Crystal & Method & Remark & Result \\
\hline
CdGeAs$_{2}$ (101) (I$\bar{4}$2d)/MgF$_{2}$ (110) (P4$_{2}$/mnm) interface & r²SCAN+rVV10 & - & work of separation W$_{sep}$ 0.375 J m-2; d$_{min}$ (film–substrate) 2.40 Å; interfacial dipole 0.0182 eV \\
V (110) (Im$\bar{3}$m)/Nd$_{2}$O$_{2}$Se (01$\bar{1}$1) (P$\bar{3}$m1) interface & r²SCAN+rVV10 & this method failed a lab check: work of separation & work of separation W$_{sep}$ 1.82 J m-2 \\
Ba (110)/Ta-ended Ta$_{2}$N (10$\bar{1}$1) interface & r²SCAN+rVV10 & - & work of separation W$_{sep}$ 2.25 J m-2; min(W$_{sep}$, 2γ_metal) 0.80 J m-2; contact angle θ 0 deg; equilibrium interfacial distance d$_{0}$ 1.95 Å \\
Fm-3m Al(110) on P6/mmm NbAu2(11-20), fit 2 & r²SCAN+rVV10 & - & work of separation W$_{sep}$ 2.91 J m-2; d$_{min}$ (film–substrate) 2.55 Å; V$_{CPD}$ -1.04 eV \\